Formula; Space group; Case; Functional; Remark; Result
CdBeTe2; I-42d; In on Cd's site; r²SCAN+rVV10 with HSE06 band edges; -; emission FWHM at 300 K for hole capture in charge state 0 0.33 eV
Zr2PS; R3m; -; r2SCAN; -; "V_zz at the P nucleus 0.23 ×10²¹ V/m²; P quadrupolar asymmetry parameter η_Q 0.00; V_zz at the S nucleus 0.76 ×10²¹ V/m²; S quadrupolar asymmetry parameter η_Q 0.00; modulus of the sulfur nuclear quadrupole coupling e²Qq/h 1.28 MHz; maximum sulfur nuclear quadrupole resonance (NQR) frequency 0.641 MHz"
cubic YCo4Ga; F-43m; -; PBEsol; -; minimum optical phonon frequency ω_min at the Γ point (imaginary modes negative) 109.6 cm-1
monoclinic wolframite ScNbO4; -; -; PBEsol; -; "Hill-averaged shear modulus G_H 65.39 GPa; E_Hill 174.4 GPa; ω_max(Γ) of the simulation cell 808.4 cm-1; Voigt-Reuss-Hill Poisson ratio ν_VRH 0.333; longitudinal sound speed in the polycrystalline material 7.349 km/s; polycrystalline shear wave velocity 3.674 km/s"
Mn2GeSi; P21; -; r2SCAN; -; mean E_vac for a set of vacancies 1.15 eV
orthorhombic BaTiO3(010) with a spinel Mg2GeO4(110) overlayer; -; -; r²SCAN+rVV10 with HSE06 band edges; -; "band offset VBM(Mg2GeO4) − VBM(BaTiO3) -0.41 eV; band offset CBM(Mg2GeO4) − CBM(BaTiO3) 1.32 eV"
BaCoSiO6; P312; on the lattice of BaIrSiO6; PBEsol; without LO-TO splitting; highest-frequency Γ mode without LO–TO splitting 668 cm-1
ZnMnSi; P4/nmm; -; OFR2; not the ground state; magnetic moment per atom 0.63 μ_B/atom